Simulation summary

## RhZn2Al6 (space group P-62m)
r2SCAN+rVV10 results
unit cell volume (Z = 1): 136.1 Å³
volume per atom: 15.12 Å³

## In3GaP4 (space group P-43m)
PET-OMAD-S (machine-learned potential) results
unit cell volume: 192.2 Å³
number of formula units Z: 1
volume per atom: 24.02 Å³

## GdPd (space group Cmcm)
PBE0 results
unit cell volume: 185.6 Å³
number of formula units Z: 4

## K2PtH5 (space group P4/mmm)
r2SCAN+rVV10 results
cell volume: 122.4 Å³
number of formula units Z: 1
volume per atom: 15.30 Å³

## In4Ga3Sb7 (space group R3m)
PET-OMat-S (machine-learned potential) results
unit cell volume (hexagonal axes, 42 atoms): 1418 Å³

## InB2N3 (space group P63/m)
rVV10 results
cell volume V: 138.0 Å³
number of formula units Z: 2

## Ni (space group Fm-3m)
r2SCAN results
conventional cell volume: 42.28 Å³
number of atoms in the cell: 4

## Mn2Mo3O8 (space group P63mc)
r2SCAN+D3 results
remark: D3 may have made this false
unit cell volume (Z = 2): 293.5 Å³
volume per atom: 11.29 Å³

## TiFe2B4 (space group Immm)
MACE-MPA-0 (machine-learned potential) results
unit-cell volume (14 atoms): 113.7 Å³

## B27 titanium monosilicide
PET-OMat-S (machine-learned potential) results
conventional cell volume: 119.6 Å³
number of formula units Z: 4

## Ge4S2SeTe (space group Pmmm)
PBEsol results
remark: doubtful
unit cell volume: 171.1 Å³
number of formula units Z: 1

## Be2Si2P3Sb (space group C2)
HSE06 results
volume of the unit cell (16 atoms): 292.2 Å³